{"compound": "tetragonal ordered CdTe₀.₅S₀.₅", "space_group": "No. 115", "method": "r2SCAN+rVV10", "cell volume per atom [Å³ per atom]": 30}
{"compound": "triclinic C₁₂H₈O₁₄Sr₂", "space_group": "No. 2", "system": "hole carriers", "method": "r2SCAN+SOC", "thermopower at 300 K for a doping level of 1e+18 cm⁻³ [μV K⁻¹]": 634, "thermopower at 300 K for a doping level of 1e+19 cm⁻³ [μV K⁻¹]": 436, "thermopower at 300 K for a doping level of 1e+20 cm⁻³ [μV K⁻¹]": 243, "thermopower at 300 K for a doping level of 1e+21 cm⁻³ [μV K⁻¹]": 68}
{"compound": "rhombohedral Sc₄PdCu₂Zn", "space_group": "No. 166", "method": "r²SCAN", "volume-specific absorption cross-section σ_abs/V of a small sphere in H₂O (400–700 nm) [μm²/μm³]": 26, "volume-specific absorption cross-section σ_abs/V of a small sphere in H₂O (700–1350 nm) [μm²/μm³]": 8.8}
{"compound": "rhombohedral ordered Mg₀.₄Zn₀.₆Te", "space_group": "No. 160", "method": "r2SCAN+D3(BJ)", "remark": "doubtful: it includes the strain energy of another functional's geometry", "ΔHf [eV/atom]": -0.7}
{"compound": "monoclinic C₁₀H₈AgN₃O₂", "space_group": "No. 13", "system": "electrons in the conduction band", "method": "HSE06+SOC", "maximum S²σ/τ at 300 K [×10¹⁰ W/(m K² s)]": 7.5, "maximum S²σ/τ at 600 K [×10¹⁰ W/(m K² s)]": 14, "maximum S²σ/τ at 900 K [×10¹⁰ W/(m K² s)]": 18}
{"compound": "rhombohedral SnSi₅C₆", "space_group": "No. 146", "system": "-1% strain applied along the [0001] axis", "method": "r2SCAN+rVV10", "hole conductivity effective mass (directional harmonic mean) [m_0]": 0.594}
{"compound": "rhombohedral MoCr₇", "space_group": "No. 166", "method": "r²SCAN", "net spin moment [μB per atom]": 0.0}
{"compound": "La3AuZn2", "space_group": "P4/mmm", "method": "DFT-LDA", "remark": "doubtful: it includes the strain energy of another functional's geometry", "ΔHf [eV/atom]": -0.4}
{"compound": "monoclinic Sr₁₆Ni₁₅RhO₄₈", "space_group": "No. 8", "method": "r2SCAN+U", "ρ [g/cm³]": 5.40, "signed distance to the hull of all other phases (positive above) [meV per atom]": 7}
{"compound": "monoclinic K₂Co₂PtO₆", "space_group": "No. 12", "method": "r2SCAN+U", "electron effective mass m* [m_0]": 1.90}
{"compound": "tetragonal Ag₄SiO₅", "space_group": "No. 82", "method": "r²SCAN", "cell volume per atom [Å³ per atom]": 14}
{"compound": "a-Ti₁₀.₆Zr₉.₆Hf₈.₉La₅.₁O₆₅.₈", "method": "r²SCAN", "remark": "a learned potential made the glass", "static dielectric constant": 26.112}
{"compound": "orthorhombic K₃AlP₂", "space_group": "No. 72", "system": "under biaxial strain of +2.4% in the (001) plane", "method": "HSE", "computed bandgap energy [eV]": 1.4}
{"compound": "ZrNiIn", "space_group": "Pmma", "method": "r²SCAN", "L* (CIELAB colour)": 78, "CIELAB red-green coordinate a*": -1, "color parameter b*": 0.00, "metric chroma C*ab": 1}
{"compound": "rhombohedral AgBiIn₄S₈", "space_group": "No. 160", "method": "r²SCAN", "mean Bader basin volume V_Bader of Ag [Å^3]": 23.2, "mean Bader basin volume V_Bader of Bi [Å^3]": 21.3, "mean Bader basin volume V_Bader of In [Å^3]": 16.6, "mean Bader basin volume V_Bader of S [Å^3]": 28.1}
{"compound": "triclinic NaFe₂(HPO₄)(PO₄)", "space_group": "No. 2", "method": "r2SCAN+U", "iron 3d occupation number per atom": 6.2, "occupied Fe 3d band center relative to the valence band maximum [eV]": -3.35, "hydrogen 1s occupation number per atom": 0.4, "occupied H 1s band center relative to the valence band maximum [eV]": -9.45, "phosphorus 3p occupation number per atom": 1.1, "occupied P 3p band center relative to the valence band maximum [eV]": -6.84}